DFT results

Pnnm RuP2(010) on P42/mnm SnO2(100) was studied in r2SCAN+rVV10, where its work of separation per unit area equals 2.01 J m⁻², its minimum interfacial distance equals 1.55 Å and its interface dipole potential equals -0.980 eV.

Within r2SCAN+rVV10, a face-centered cubic Pb(110)/fcc Cu(110) junction, coincidence cell 3 is found to have a work of separation per unit area of 1.96 J m⁻², a minimum interfacial distance of 2.76 Å and a Φ(Pb) − Φ(Cu) of -0.762 eV.

Within r2SCAN+rVV10, P6/mmm TiB2(10-12) on R-3m NaTlO2(10-14) (remark: this method failed a lab check: work of separation) is found to have a work of separation per unit area of 3.04 J m⁻².

Within r2SCAN+rVV10, a tetragonal ZnF2(110)/SiC(110) [F-43m] junction is found to have a work of separation per unit area of 1.60 J m⁻², a minimum interfacial distance of 1.64 Å and an interface dipole potential of -0.455 eV.

tungsten carbide-type TaN(10−10) covered by TiN(001) was studied in r2SCAN+rVV10, where its interface separation energy equals 1.66 J m⁻², its interfacial work of adhesion (bounded above by 2γ of the metal) equals 1.66 J m⁻², its θ_c equals 94 degrees and its vertical distance across the interface equals 2.28 Å.

a cubic TiCoSb(110)/tetragonal ThOS(001) junction was studied in r2SCAN+rVV10, where its work of separation per unit area equals 1.33 J m⁻² and its minimum interfacial distance equals 2.21 Å.

Within r2SCAN+rVV10, a cubic Cs2PtCl6(111)/cubic SnF3(111) junction is found to have a work of separation per unit area of 0.21 J m⁻², a minimum interfacial distance of 2.92 Å and an interface dipole potential of -0.69 eV.

LaB6(111) covered by Sr(111) was studied in r2SCAN+rVV10, where its interface separation energy equals 1.27 J m⁻², its interfacial work of adhesion (bounded above by 2γ of the metal) equals 0.86 J m⁻², its θ_c equals 0 degrees and its vertical distance across the interface equals 2.29 Å.

Im-3m Li(100) on Fm-3m Na2Se(111) was studied in r2SCAN+rVV10 (remark: this method failed a lab check: work of separation), where its work of separation per unit area equals 0.42 J m⁻².

Within r2SCAN+rVV10, a hexagonal Nb4AlC3(0001)/hexagonal Ba4Ta2O9(0001) junction (remark: this method failed a lab check: work of separation) is found to have a work of separation per unit area of 0.30 J m⁻².

Within r2SCAN+rVV10, Immm K2PtS2(011) on P6/mmm Li3N(10-10) is found to have a work of separation per unit area of 0.39 J m⁻², a minimum interfacial distance of 2.51 Å and an interface dipole potential of -0.75 eV.

OsO2(110) covered by Ni(001) was studied in r2SCAN+rVV10, where its interface separation energy equals 2.81 J m⁻², its interfacial work of adhesion (bounded above by 2γ of the metal) equals 2.81 J m⁻², its θ_c equals 92 degrees and its vertical distance across the interface equals 1.34 Å.

Within r2SCAN+rVV10, ZrC(110) covered by Ru(0001) is found to have an interface separation energy of 4.97 J m⁻², an interfacial work of adhesion (bounded above by 2γ of the metal) of 4.97 J m⁻² and a vertical distance across the interface of 1.57 Å.

Within r2SCAN+rVV10, Ti-terminated PbTiO3(100) covered by Ru(0001) (remark: this method failed a lab check: a work of adhesion's change between two substrates) is found to have an interface separation energy of 2.05 J m⁻², an interfacial work of adhesion (bounded above by 2γ of the metal) of 2.05 J m⁻² and a θ_c of 112 degrees.

Within r2SCAN+rVV10, C2/c Cu6Sn5(100) on Pm-3m Ti3AlC(110) is found to have a work of separation per unit area of 3.56 J m⁻², a minimum interfacial distance of 2.42 Å and a Φ(Cu6Sn5) − Φ(Ti3AlC) of 1.06 eV.

Within r2SCAN+rVV10, Cu(001) on SiO2(0001) (quartz structure) (remark: this method failed a lab check: a work of adhesion's change between two substrates) is found to have an interface separation energy of 0.33 J m⁻², an interfacial work of adhesion (bounded above by 2γ of the metal) of 0.33 J m⁻² and a θ_c of 147 degrees. When Cu on SiO2 is measured, the work of adhesion is 0.5 J/m² (1423 K, liquid metal, contact angle).

Fm-3m HfO2(110) on F-43m HoNiSb(110) was studied in r2SCAN+rVV10, where its work of separation per unit area equals 2.01 J m⁻², its minimum interfacial distance equals 2.07 Å and its interface dipole potential equals -1.41 eV.

Within r2SCAN+rVV10, a B3 BeTe(110)/hexagonal CdS(11-20) junction is found to have a work of separation per unit area of 0.541 J m⁻², a minimum interfacial distance of 2.02 Å and an interface dipole potential of 0.0464 eV.

Within r2SCAN+rVV10, a cubic ZnTe(111)A/α-Li2O(111) junction, coincidence cell 2 is found to have a work of separation per unit area of 0.486 J m⁻², a minimum interfacial distance of 2.05 Å and an interface dipole potential of 2.02 eV.

a cubic SrCl2(110)/InSe(0001) [P63/mmc] junction was studied in r2SCAN+rVV10, where its work of separation per unit area equals 0.252 J m⁻², its minimum interfacial distance equals 3.33 Å and its interface dipole potential equals -0.0756 eV.

I-42m Cu2ZnGeS4(110) on Cmc21 Y3GaO6(110) was studied in r2SCAN+rVV10, where its work of separation per unit area equals 0.925 J m⁻², its minimum interfacial distance equals 1.94 Å and its interface dipole potential equals 1.11 eV.

Within r2SCAN+rVV10, P4/mmm CoPt(100) on Fm-3m Cu(100) is found to have a work of separation per unit area of 3.68 J m⁻², a minimum interfacial distance of 2.36 Å and a Φ(CoPt) − Φ(Cu) of 0.11 eV.

BaO-terminated BaZrO3(001) covered by Zr(0001) was studied in r2SCAN+rVV10 (remark: this method failed a lab check: a work of adhesion's change between two substrates), where its interface separation energy equals 1.42 J m⁻², its interfacial work of adhesion (bounded above by 2γ of the metal) equals 1.42 J m⁻² and its θ_c equals 106 degrees.

Pnma CaZrO3(100) on C2/c Y2MoO6(010), fit 2 was studied in r2SCAN+rVV10, where its work of separation per unit area equals 2.01 J m⁻², its minimum interfacial distance equals 2.04 Å and its interface dipole potential equals -0.571 eV.

Within r2SCAN+rVV10, a SiC(110) [F-43m]/cubic GaN(110) junction is found to have a work of separation per unit area of 5.52 J m⁻², a minimum interfacial distance of 1.79 Å and an interface dipole potential of 0.935 eV.

a cubic CrN(100)/SiC(110) [F-43m] junction was studied in r2SCAN+rVV10, where its work of separation per unit area equals 3.32 J m⁻², its minimum interfacial distance equals 1.84 Å and its interface dipole potential equals -1.81 eV.

Within r2SCAN+rVV10, the Nb3GeTe6 bilayer (remark: this method failed a lab check: work of separation) is found to have a separation energy per unit area of 0.36 J m⁻².

Within r2SCAN+rVV10, a tetragonal Ba3TiS5(001)/tetragonal Cu2ZnSnSe4(001) junction is found to have a work of separation per unit area of 1.20 J m⁻², a minimum interfacial distance of 2.19 Å and an interface dipole potential of -0.944 eV.

Within r2SCAN+rVV10, corundum-type Al2O3(11−20) covered by CoAl(110) (remark: this method failed a lab check: a work of adhesion's change between two substrates) is found to have an interface separation energy of 1.29 J m⁻², an interfacial work of adhesion (bounded above by 2γ of the metal) of 1.29 J m⁻² and a θ_c of 121 degrees.

Within r2SCAN+rVV10, a tetragonal AuI(001)/orthorhombic V2MoO8(010) junction is found to have a work of separation per unit area of 0.27 J m⁻² and a minimum interfacial distance of 2.95 Å.

an orthorhombic ScGe2(010)/pyrochlore-type La2Zr2O7(110) junction was studied in r2SCAN+rVV10 (remark: this method failed a lab check: work of separation), where its work of separation per unit area equals 1.58 J m⁻².

a tetragonal MoSi2(110)/cubic LaB6(111) junction was studied in r2SCAN+rVV10, where its work of separation per unit area equals 2.17 J m⁻², its minimum interfacial distance equals 2.08 Å and its Φ(MoSi2) − Φ(LaB6) equals 0.28 eV.